[r2SCAN+rVV10] magnesium hafnium telluride (MgHf₄Te₈) in R3̄m: energy above hull = 36 meV/atom, cohesive energy = 4.67 eV/atom, states at Fermi level = 0.38 per eV per atom, unenhanced Sommerfeld coefficient = 11.6 mJ/(mol K²), density = 7.63 g/cm³, formation energy with spin-orbit coupling = -0.921 eV/atom
[DFT (r2SCAN)] SrPt₄Ga₂Al intermetallic in R3̄m: energy above hull = 117 meV/atom, cohesive energy = 5.09 eV/atom, states at Fermi level = 0.41 per eV per atom, unenhanced Sommerfeld coefficient = 7.68 mJ/(mol K²), density = 11.79 g/cm³, formation energy with spin-orbit coupling = -0.835 eV/atom
[DFT (r2SCAN)] manganese silicide (Mn₃₁Si₁₂) in P321: energy above hull = 67 meV/atom, cohesive energy = 3.87 eV/atom, states at Fermi level = 0.57 per eV per atom, unenhanced Sommerfeld coefficient = 57.6 mJ/(mol K²), density = 6.00 g/cm³
[DFT (r2SCAN)] tin vanadium selenide (SnVSe₂) in P6₃/mmc: energy above hull = 134 meV/atom, cohesive energy = 3.88 eV/atom, states at Fermi level = 0.42 per eV per atom, unenhanced Sommerfeld coefficient = 3.92 mJ/(mol K²), density = 6.02 g/cm³, formation energy with spin-orbit coupling = -0.625 eV/atom
[DFT (r2SCAN)] tantalum niobium boride (Ta₂Nb₃B₆) in Cmmm: energy above hull = 1 meV/atom, cohesive energy = 7.43 eV/atom, states at Fermi level = 0.24 per eV per atom, unenhanced Sommerfeld coefficient = 6.3 mJ/(mol K²), density = 9.92 g/cm³, formation energy with spin-orbit coupling = -0.854 eV/atom
[DFT (r2SCAN)] ThRh₂Cd intermetallic in P4/mmm: energy above hull = 0.0 meV/atom, cohesive energy = 5.18 eV/atom, states at Fermi level = 0.23 per eV per atom, unenhanced Sommerfeld coefficient = 2.12 mJ/(mol K²), density = 12.04 g/cm³, formation energy with spin-orbit coupling = -0.729 eV/atom
[DFT (r2SCAN)] BiPdPtO6 in P-31c: energy above hull = 39 meV/atom, cohesive energy = 3.97 eV/atom, states at Fermi level = 0.23 per eV per atom, unenhanced Sommerfeld coefficient = 4.86 mJ/(mol K²), density = 9.00 g/cm³, formation energy with spin-orbit coupling = -0.694 eV/atom
[r2SCAN+U+rVV10] potassium silver manganese bromide (K₂AgMnBr₆) in P2₁/c: energy above hull = 16 meV/atom, states at Fermi level = 0.17 per eV per atom, unenhanced Sommerfeld coefficient = 4.0 mJ/(mol K²), density = 4.18 g/cm³
[r2SCAN+rVV10] Y₆Bi₂Sb₃Te in C2/m: energy above hull = 3 meV/atom, cohesive energy = 4.88 eV/atom, states at Fermi level = 0.19 per eV per atom, unenhanced Sommerfeld coefficient = 5.4 mJ/(mol K²), density = 6.66 g/cm³, formation energy with spin-orbit coupling = -1.366 eV/atom
[DFT (r2SCAN)] Ta3Zn3C in Fd-3m: energy above hull = 0.0 meV/atom, cohesive energy = 5.52 eV/atom, states at Fermi level = 0.32 per eV per atom, unenhanced Sommerfeld coefficient = 5.25 mJ/(mol K²), density = 12.58 g/cm³, formation energy with spin-orbit coupling = -0.400 eV/atom
[DFT (r2SCAN)] manganese iron cobalt antimonide (MnFeCoSb) in F4̄3m: energy above hull = 242 meV/atom, cohesive energy = 3.78 eV/atom, states at Fermi level = 0.47 per eV per atom, unenhanced Sommerfeld coefficient = 4.40 mJ/(mol K²), density = 9.26 g/cm³, formation energy with spin-orbit coupling = 0.019 eV/atom
[DFT (r2SCAN)] Sc₃Ag₂ intermetallic in P4/mmm: energy above hull = 26 meV/atom, cohesive energy = 3.76 eV/atom, states at Fermi level = 0.77 per eV per atom, unenhanced Sommerfeld coefficient = 9.10 mJ/(mol K²), density = 5.53 g/cm³
[DFT (r2SCAN)] CaNi₂Sn intermetallic in P6₃/mmc: energy above hull = 46 meV/atom, cohesive energy = 3.99 eV/atom, states at Fermi level = 0.53 per eV per atom, unenhanced Sommerfeld coefficient = 5.00 mJ/(mol K²), density = 5.82 g/cm³, formation energy with spin-orbit coupling = -0.331 eV/atom
[DFT (r2SCAN)] CaMgAu intermetallic in P6̄2m: energy above hull = 11 meV/atom, cohesive energy = 3.08 eV/atom, states at Fermi level = 0.51 per eV per atom, unenhanced Sommerfeld coefficient = 3.63 mJ/(mol K²), density = 6.15 g/cm³, formation energy with spin-orbit coupling = -0.690 eV/atom
[r2SCAN+rVV10] Pt₂AuBi₄ intermetallic in Fd3̄m: energy above hull = 102 meV/atom, cohesive energy = 3.88 eV/atom, states at Fermi level = 0.39 per eV per atom, unenhanced Sommerfeld coefficient = 6.37 mJ/(mol K²), density = 12.17 g/cm³, formation energy with spin-orbit coupling = -0.057 eV/atom
[DFT (r2SCAN)] YScPdAu intermetallic in F4̄3m: energy above hull = 78 meV/atom, cohesive energy = 4.77 eV/atom, states at Fermi level = 0.70 per eV per atom, unenhanced Sommerfeld coefficient = 6.56 mJ/(mol K²), density = 8.85 g/cm³, formation energy with spin-orbit coupling = -0.872 eV/atom
[DFT (r2SCAN)] K2GdIrO6 in Fm-3m: energy above hull = 0.0 meV/atom, cohesive energy = 4.84 eV/atom, states at Fermi level = 0.45 per eV per atom, unenhanced Sommerfeld coefficient = 10.6 mJ/(mol K²), density = 6.08 g/cm³, formation energy with spin-orbit coupling = -1.866 eV/atom
[r2SCAN+U] neptunium americium oxide (Np₂AmO₆) in P3̄m1: energy above hull = 6 meV/atom, states at Fermi level = 0.26 per eV per atom, unenhanced Sommerfeld coefficient = 5.49 mJ/(mol K²), density = 11.32 g/cm³, states at Fermi level with spin-orbit coupling = 0.31 per eV per atom
[r2SCAN+rVV10] cerium protactinium telluride (CePaTe₄) in Imm2: energy above hull = 0.0 meV/atom, cohesive energy = 4.83 eV/atom, states at Fermi level = 0.24 per eV per atom, unenhanced Sommerfeld coefficient = 3.42 mJ/(mol K²), density = 7.78 g/cm³, formation energy with spin-orbit coupling = -1.294 eV/atom
[DFT (r2SCAN)] Zr₃In intermetallic in Pm3̄m: energy above hull = 0.0 meV/atom, cohesive energy = 5.17 eV/atom, states at Fermi level = 0.70 per eV per atom, unenhanced Sommerfeld coefficient = 6.64 mJ/(mol K²), density = 7.25 g/cm³
[DFT (r2SCAN)] BiO2 in P42/mnm: energy above hull = 96 meV/atom, cohesive energy = 3.66 eV/atom, states at Fermi level = 0.35 per eV per atom, unenhanced Sommerfeld coefficient = 0.99 ×10⁻⁴ k_B/K per atom, density = 8.70 g/cm³, formation energy with spin-orbit coupling = -0.838 eV/atom
[DFT (r2SCAN)] Sc₂IrGa₂ intermetallic in P4/mbm: energy above hull = 80 meV/atom, cohesive energy = 4.97 eV/atom, states at Fermi level = 0.48 per eV per atom, unenhanced Sommerfeld coefficient = 5.65 mJ/(mol K²), density = 8.08 g/cm³, formation energy with spin-orbit coupling = -0.793 eV/atom
[DFT (r2SCAN)] strontium platinum indium antimonide (Sr₂Pt₄In₃Sb) in P4̄m2: energy above hull = 48 meV/atom, cohesive energy = 4.42 eV/atom, states at Fermi level = 0.34 per eV per atom, unenhanced Sommerfeld coefficient = 8.0 mJ/(mol K²), density = 10.08 g/cm³, formation energy with spin-orbit coupling = -0.777 eV/atom
[DFT (r2SCAN)] manganese ruthenium silicide (MnRuSi) in Pnma: energy above hull = 0.0 meV/atom, cohesive energy = 5.26 eV/atom, states at Fermi level = 0.41 per eV per atom, unenhanced Sommerfeld coefficient = 2.91 mJ/(mol K²), density = 7.27 g/cm³
[r2SCAN+U+rVV10] cesium silver manganese bromide (Cs₃AgMn₂Br₉) in P3̄m1: energy above hull = 19 meV/atom, states at Fermi level = 0.13 per eV per atom, unenhanced Sommerfeld coefficient = 4.8 mJ/(mol K²), density = 4.79 g/cm³
[r2SCAN+rVV10] NaHf2Te4 in P2/m: energy above hull = 0.0 meV/atom, cohesive energy = 4.51 eV/atom, states at Fermi level = 0.35 per eV per atom, unenhanced Sommerfeld coefficient = 5.81 mJ/(mol K²), density = 6.94 g/cm³, formation energy with spin-orbit coupling = -1.001 eV/atom
[DFT (r2SCAN)] calcium nickel phosphide (Ca₂Ni₇P₄) in Pmn2₁: energy above hull = 0.0 meV/atom, cohesive energy = 4.66 eV/atom, states at Fermi level = 0.55 per eV per atom, unenhanced Sommerfeld coefficient = 17.0 mJ/(mol K²), density = 5.93 g/cm³
[DFT (r2SCAN)] Zr₂WNi intermetallic in P4/mmm: energy above hull = 199 meV/atom, cohesive energy = 6.08 eV/atom, states at Fermi level = 0.80 per eV per atom, unenhanced Sommerfeld coefficient = 7.52 mJ/(mol K²), density = 10.02 g/cm³, formation energy with spin-orbit coupling = -0.069 eV/atom
[DFT (r2SCAN)] Ca₆Mg₃Zn intermetallic in P2₁/m: energy above hull = 40 meV/atom, cohesive energy = 1.98 eV/atom, states at Fermi level = 0.78 per eV per atom, unenhanced Sommerfeld coefficient = 18.4 mJ/(mol K²), density = 1.96 g/cm³
[DFT (r2SCAN)] E-phase TiNiSi: energy above hull = 0.0 meV/atom, cohesive energy = 5.54 eV/atom, states at Fermi level = 0.12 per eV per atom, unenhanced Sommerfeld coefficient = 0.84 mJ/(mol K²), density = 5.75 g/cm³
[DFT (r2SCAN)] Ta3B4 in Immm: energy above hull = 0.0 meV/atom, cohesive energy = 7.77 eV/atom, states at Fermi level = 0.24 per eV per atom, unenhanced Sommerfeld coefficient = 4.06 mJ/(mol K²), density = 13.49 g/cm³, formation energy with spin-orbit coupling = -0.826 eV/atom [lab value: density = 13.6 g/cm³ (given as specific gravity)]
[DFT (r2SCAN)] lithium praseodymium antimonide (Li₃PrSb₂) in P3̄m1 (remark: 4f levels left out): energy above hull = 0.0 meV/atom, states at Fermi level = 0.016 per eV per atom, unenhanced Sommerfeld coefficient = 0.24 mJ/(mol K²), density = 4.95 g/cm³, formation energy with spin-orbit coupling = -0.997 eV/atom